First-principles data

We ran PBE on InCu2Sn (space group P-6m2) and found that its mean atomic volume is 19.1 Å³/atom.
We ran PBE on Pt$_{3}$SrSb (space group P4mm) and found that its mean atomic volume is 21.7 Å³/atom.